| formula | symmetry | method | remark | result |
|---|---|---|---|---|
| Lu<sub>2</sub>FeO<sub>4</sub> | I4/mmm | r2SCAN | doubtful | unit cell volume 164.1 Å³; number of atoms in the cell 14 |
| AuAl | P4/nmm | HSEsol | - | unit cell volume 64.93 Å³; number of formula units Z 2 |
| Li<sub>6</sub>Si<sub>2</sub>O<sub>7</sub> | P-42<sub>1</sub>m | r2SCAN+rVV10 | - | unit-cell volume 283.2 Å³; number of formula units Z 2 |
| CaAg<sub>2</sub>SnS<sub>4</sub> | I-42m | r2SCAN+rVV10 | - | unit cell volume 401.9 Å³; number of atoms in the cell 16 |
| thiospinel CuIr2S4 | Fd-3m | SevenNet-0 (machine-learned potential) | - | unit-cell volume 982.2 Å³; number of formula units Z 8; volume per atom 17.54 Å³ |
| ordered YAl<sub>0.5</sub>Ga<sub>0.5</sub>N<sub>2</sub> | R3m | PET-OMat-S+D3(BJ) (machine-learned potential) | - | conventional cell volume (hexagonal axes) 278.5 Å³; number of atoms in the cell 24 |
| ordered Zr<sub>0.5</sub>Ti<sub>0.5</sub>Si | Cmmm | LAK | - | unit cell volume (8 atoms) 133.7 Å³ |
| In<sub>2</sub>Ga<sub>2</sub>Se<sub>3</sub>S | Fmm2 | PET-OMat-S (machine-learned potential) | - | cell volume V 838.9 Å³; number of formula units Z 4 |
| Co<sub>3</sub>Ni<sub>3</sub>Cd<sub>2</sub>C<sub>2</sub> | P4mm | LDA | doubtful | volume of the conventional unit cell (Z = 1) 106.5 Å³; volume per atom 10.65 Å³ |
| Ga<sub>3</sub>AlNAs<sub>3</sub> | Pmm2 | GFN1-xTB (tight binding) | - | unit cell volume 161.7 Å³; number of formula units Z 1; volume per atom 20.22 Å³ |
| CdZnS2 | P3m1 | PBEsol | - | unit cell volume 87.69 Å³; number of formula units Z 1 |
| HfZrO2 | P-6 | r2SCAN | - | volume of the unit cell 152.3 Å³; number of formula units Z 3; volume per atom 12.69 Å³ |
| CaLu2HfO6 | Pmn21 | r2SCAN | - | unit-cell volume 239.2 Å³; number of atoms in the cell 20 |
| InGaGe | P63/mmc | PET-OMat-S (machine-learned potential) | doubtful: it relaxed to a cell whose proportions differ from the given one's by over 8% | unit-cell volume 149.6 Å³; number of atoms in the cell 6; volume per atom 24.94 Å³ |
| ScNbP<sub>2</sub>I<sub>2</sub> | Pm | PET-OMAD-S+D3(BJ) (machine-learned potential) | - | unit cell volume 147.7 Å³; number of atoms in the cell 6 |
| LiF<sub>3</sub> | R-3m | HSE06 | doubtful: two programs disagree under PBEsol | cell volume (hexagonal axes) 136.4 Å³; number of atoms in the cell 12; volume per atom 11.37 Å³ |